Simulation summary

1. HoLiGe in No. 189: DFT-r2SCAN (remark: without LO-TO splitting) highest phonon wavenumber at q = 0 (without LO–TO splitting) 399 cm-1
2. Al2Fe5 (0001) surface in No. 166, 11.6 Å thick: DFT-HSE06 (remark: doubtful: it includes the strain energy of another functional's geometry) surface energy γ 2.22 J m⁻²
3. AuScS2 in R-3m: DFT-r2SCAN theoretical density 5.59 g/cc, energy relative to competing phases 24 meV atom⁻¹, energy of cohesion 4.73 eV atom⁻¹
4. GdTlK2I6 in No. 146: r2SCAN+rVV10 average volume per atom 45.7 Å³ per atom
5. Bi3AgO4Cl2 in No. 38: DFT-r2SCAN electron effective mass m_e* along the b direction 0.35 m_e, electron effective mass along [100] 0.36 m_e, effective electron mass in the c direction 4.9 m_e
6. La2BiRhO6 in P21/c: DFT-r2SCAN elastic tensor component C11 208 GPa, elastic tensor component C12 162 GPa, elastic tensor component C13 106 GPa, elastic tensor component C22 245 GPa, elastic tensor component C23 116 GPa, elastic tensor component C33 219 GPa
7. Sn2MnEr in No. 55: DFT-r2SCAN number of electrons in occupied 5p states per Sn atom 3.0, occupied Sn 5p band centre relative to E_F -2.79 eV
8. SnMgNa2Br6 in No. 146: vdW-DF E_form -1.65 eV atom⁻¹
9. Np2LiNa3Se6 in No. 12: DFT-HSE06 calculated E_g^dir 2.21 eV
10. PtCa4O6 in No. 167, 300 K: DFT-r2SCAN phonon frequency at which cumulative κ_lat reaches 50% of the total 75 cm-1, phonon frequency at which cumulative κ_lat reaches 90% of the total 246 cm-1
11. LiTl3Te2S6 in C2/m: r2SCAN shifted to the HSE06 gap + spin-orbit coupling calculated energy difference ΔE (absorption onset minus band gap) 0.41 eV, threshold energy for direct absorption of 10 per micrometer 1.34 eV, absorption coefficient at 589 nm from direct transitions 41 per μm, ideal solar cell efficiency η (thickness L = 0.5 μm, direct absorption) 11.1 %
12. AuRhLaCa in No. 38: DFT-r2SCAN average Bader volume per Ca atom 14.2 Å^3, average Bader volume per La atom 23.2 Å^3, average Bader volume per Rh atom 28.7 Å^3, average Bader volume per Au atom 31.8 Å^3
13. MnCrHf in No. 74: DFT-r2SCAN average interband ε₂ between 800 and 2500 nm 38
14. AlTi2 in No. 63: DFT-HSE06 density of electronic states g(E) within roughly 0.2 eV on either side of the Fermi level 0.508 states/eV per atom
15. Mg2Cd2TeSe3 in C2, Li on Mg's site: DD-RSH-CAM (remark: further charges may be stable) (+/0) level relative to the valence band maximum 0.20 eV, (+/0) level's depth below the conduction band minimum 2.82 eV, (0/-) level relative to the valence band maximum 0.73 eV, (0/-) level's depth below the conduction band minimum 2.28 eV
16. Co2Na5S4Br in No. 107, neutral vacant Co site, calculated in a cell of 36 atoms: HISS calculated max. energy gap near E_F 2.772 eV, calculated energy gap between occupied and unoccupied states 0.878 eV, net spin magnetic moment per cell 1 μ_B, largest local magnetic moment (spin contribution) 2.458 μ_B
17. Zn2SnO4(010) [Imma] [spinel (110)] on CuI(110) [F-43m]: r2SCAN+rVV10 with HSE06 band edges valence band step from the substrate to the film -2.12 eV, conduction band step from the substrate to the film -1.86 eV
18. zinc-blende InP in F-43m, P on In's site next to Si on In's site: DFT-HSE06 net spin magnetic moment m_s at defect charge +3 0 μ_B, net spin magnetic moment m_s at defect charge +2 1 μ_B, net spin magnetic moment m_s at defect charge +1 0 μ_B
19. AlCdSbTe in No. 160: r2SCAN+rVV10 bulk modulus divided by modulus of rigidity 2.24, speed of sound (longitudinal) 3.93 km/s, transverse sound velocity 2.08 km/s, v_m 2.32 km/s, T_D 219 K, κ_L,min 0.45 W/(m K)
20. Al4AuCu in No. 123: DFT-r2SCAN electronic density of states at the Fermi level N(E_F) 0.27 per eV per atom
21. PuZnRbSe3 in No. 63: r2SCAN+rVV10 d_NN(Zn–Se) 2.42 Å, d_NN(Pu–Se) 2.92 Å, d_NN(Rb–Se) 3.44 Å
22. C6H4AgN5 in P-1: r2SCAN+rVV10 number of electrons in occupied 1s states per H atom 0.7, occupied H 1s band center relative to the valence band maximum -6.35 eV
23. NiPt2Ge in No. 123: DFT-r2SCAN average volume per atom 13.9 Å³ per atom
24. Ti2Co4CuRh in P4/mmm, at 10 GPa: DFT-r2SCAN (remark: doubtful) density of electronic states g(E) within roughly 0.4 eV on either side of the Fermi level 0.495 states/eV per atom, spin polarization P close to the Fermi level -75.09 %, largest local magnetic moment (spin contribution) 1.757 μ_B